## CdSrGe (space group Pnma, #62)
DFT-r2SCAN results
net magnetic moment: 0.00 μB per formula unit

## AgBa3SbO6 (space group R-3c, #167)
DFT-r2SCAN results
net moment per formula unit: 0.00 μB

## RuCo2GeSi2 (space group P4mm)
LDA+SOC results
remark: another spin order may be lower
net magnetic moment: 0.52 μB per formula unit

## Mn3V4YO12 (space group C2/m, #12)
PBE+U results
remark: another spin order may be lower
total magnetic moment: 2.0 μB per formula unit